Computed values

rhodium tin germanide Rh2SnGe [No. 59] by r²SCAN -> ω_p 5.43 eV, root-mean-square Fermi velocity 8.24 ×10⁵ m/s, ρλ 14.1 ×10⁻¹⁶ Ω m², minimum plasma frequency 4.29 eV, maximum Drude plasma frequency 6.15 eV, resistivity scaling figure of merit ρλ for the best axis 11.2 ×10⁻¹⁶ Ω m²